DFT results

| formula | space group | system | theory | remark | surface energy [J/m2] |
|---|---|---|---|---|---|
| BaMgO2(10-10) surface | P3121, No. 152 | - | DFT (r2SCAN) | - | 1.05 |
| La3HgO2(013) surface | Immm, No. 71 | - | DFT (r2SCAN) | - | 0.85 |
| CsRbZn2P2(11-20) surface | P-3m1, No. 164 | film 6.1 angstroms in thickness | DFT (PBEsol) | - | 0.46 |
| Li2B2Se5(30-2) surface | C2/c, No. 15 | - | r2SCAN+rVV10 | - | 0.46 |
| Cu2Ga2Te3S | C2 | (11-1) surface | r2SCAN+rVV10 | - | 0.50 |
| Y16CuZn7S32(100) surface | P-43m, No. 215 | - | DFT (r2SCAN) | - | 0.58 |
| Sm3Ga2Sn3(130) surface | Cmcm, No. 63 | - | DFT (r2SCAN) | - | 0.94 |
| Mg4Cu20CdZn15(10-14) surface | R-3m, No. 166 | - | DFT (r2SCAN) | - | 1.37 |
| Zr4IrPt | P4/mcc | (101) surface, 6.3 Å film | hybrid DFT (HSE06) | doubtful: it includes the strain energy of another functional's geometry | 1.86 |
| Au3Ag(100) surface | I4/mmm, No. 139 | film 6.1 angstroms in thickness | DFT (r2SCAN) | - | 1.07 |
| Rb3AgO(221) surface | Pm-3m, No. 221 | - | DFT (r2SCAN) | may be polar | 0.19 |
| Mg2NiZnGeSi | Pmm2 | (001) surface, no spin | DFT (r2SCAN) | - | 0.87 |
| Ac4IrCSeI(0001) surface | P3m1, No. 156 | - | DFT (r2SCAN) | - | 0.37 |
| AgCuAl2Te4(110) surface | I-4, No. 82 | - | r2SCAN+rVV10 | - | 0.69 |
| Na4GaAlTa2O10(011) surface | Pmc21, No. 26 | - | DFT (r2SCAN) | - | 1.12 |
| GdCo(0001) surface | R-3m, No. 166 | - | DFT (r2SCAN) | - | 0.68 |
| Nb3Ir(110) surface | Pm-3n, No. 223 | - | DFT (r2SCAN) | - | 2.92 |
| Pb2Sn2SSe3(110) surface | P4mm, No. 99 | film 6.0 angstroms in thickness | DFT (PBEsol) | - | 0.16 |
| gallium(III) arsenate(210) surface | P-421m, No. 113 | - | DFT (r2SCAN) | - | 1.09 |
| YZnAsO | R-3m | (11-20) surface, 9.8 Å film | DFT (r2SCAN) | - | 0.88 |
| CsRb4Br5(001) surface | Immm, No. 71 | film 12.2 angstroms in thickness | DFT-LDA | doubtful: it includes the strain energy of another functional's geometry | 0.26 |
| MnCoAlB2(010) surface | Amm2, No. 38 | film 10.1 angstroms in thickness | DFT (PBEsol) | - | 3.32 |
| La4PtTe2S | P2/m | (001) surface, ending in half a plane of Te over La | r2SCAN+rVV10 | - | 1.08 |
| Hf3C2O | C2/m | (310) surface | DFT (PBEsol) | - | 1.86 |
| ScNb3O6(11-20) surface | P6322, No. 182 | - | DFT (r2SCAN) | - | 1.88 |
| TlPb2InSe4(101) surface | C2/m, No. 12 | - | DFT (r2SCAN) | - | 0.21 |
| SnSeS(0001) surface | R3m, No. 160 | - | r2SCAN+rVV10 | - | 0.14 |
| Fe6SiB2(112) surface | Immm, No. 71 | - | DFT (r2SCAN) | - | 2.31 |
| InAl7As8 | F-43m | (100) surface | DFT (r2SCAN) | - | 1.14 |
| Hg3As4O12I2(001) surface | C2/c, No. 15 | - | r2SCAN+rVV10 | - | 0.11 |
| Zr3GaN | Cmcm | (130) surface | DFT (r2SCAN) | - | 1.77 |
| LaLu2AlO6(110) surface | Pmn21, No. 31 | film 9.3 angstroms in thickness | SevenNet-0 (machine-learned potential) | - | 0.64 |